Computed values

We ran DFT-r2SCAN on Li3InAl2Se6 [I-4] and found that its hole mass (harmonic mean over directions) is 0.634 m_e and its highest zone-centre vibration of the computed cell is 399.8 cm⁻¹.
When MgCu2SiS4 [Pmn21] (+1.5% biaxial strain in the (100) plane) is calculated with DFT (LDA), the hole mass (harmonic mean over directions) is 0.867 m_e.
When CGa<sub>2</sub>Ti<sub>6</sub> [P-62m, no. 189] is calculated with DFT-r2SCAN, the log moment slope with log volume is 10.4 and the hydrostatic bulk modulus is 144 GPa.
We ran DFT-r2SCAN on amorphous SiO2/largely crystalline HfO2 with an oxide layer of 75% Be and 25% Ti (remark: a learned potential made the glass) and found that its threshold shift is 0.125 V, its added thickness is 1.446 Å and its energy per cation from its crystalline oxide is 0.411 eV.
When a neutral vacant Sn site (site 1 of 5) in ordered Sn<sub>0.4375</sub>Ge<sub>0.125</sub>Si<sub>0.4375</sub> [P2, no. 3] (32 atoms per supercell) is calculated with DFT-r2SCAN (remark: doubtful: a label or description may not fit the structure that was computed), the density of states within about 0.4 eV of the Fermi level is 0.167 states/eV per atom.
We ran r²SCAN with spin–orbit coupling on trirutile-type Bi<sub>2</sub>MgO<sub>6</sub> (remark: The undoped crystal's own electrons and holes change the coefficient by 10 μV/K or more up to 10¹⁹ per cm³ at 300 K, up to 10²⁰ at 600 K and up to 10²⁰ at 900 K, and the second set's often at heavier doping and lower temperature too. Those values, of which some even have their sign reversed, hang on the gap, and on giving electrons and holes the same relaxation time. r2SCAN usually makes a gap too narrow. HSE06 gives these bands a gap of 1.09 eV) and found that its undoped conductivity over relaxation time (a, 300 K) is 0.10 ×10¹⁸ per Ω m s, its undoped conductivity over relaxation time (a, 600 K) is 0.95 ×10¹⁸ per Ω m s, its undoped conductivity over relaxation time (a, 900 K) is 2.5 ×10¹⁸ per Ω m s, its undoped conductivity over relaxation time (c, 600 K) is 0.94 ×10¹⁸ per Ω m s and its undoped conductivity over relaxation time (c, 900 K) is 2.5 ×10¹⁸ per Ω m s.
We ran DFT-r2SCAN on O<sub>2</sub>Pb [C2/m, no. 12] (P = 6 GPa) and found that its lattice constant a is 16.28 Å, its lattice constant b is 3.453 Å, its lattice constant c is 4.180 Å, its density is 10.46 g/cm³, its mean distance to the nearest neighbour is 2.168 Å and its shortest distance from Pb to its first shell of neighbours is 2.134 Å. In experiments on O2Pb (phase not stated) at ambient pressure, the density is 9375 kg/m³ (tetragonal).
When C4H14Cl2N2O6Zn [C2/c] is calculated with r²SCAN+rVV10, the energy above hull is 77 meV/atom, the cohesive energy is 4.09 eV/atom and the density is 1.99 g/cm³.